formula & symmetry & functional & result \\
\hline
NaCl2 (sodium chloride) & C2/m & DFT-r2SCAN & volume of the unit cell (12 atoms) 302.3 Å³ \\
BaInS2Cl & C2221 & r2SCAN+rVV10 & volume of the unit cell 594.0 Å³; number of formula units Z 4 \\
Sn2BiTaO6 & R-3 & MACE-MPA-0 (machine-learned potential) & volume of the unit cell (hexagonal axes) 469.4 Å³; number of formula units Z 3 \\
Cd2TeO5 & C2/c & DFT-r2SCAN & volume of the unit cell (Z = 4) 410.9 Å³ \\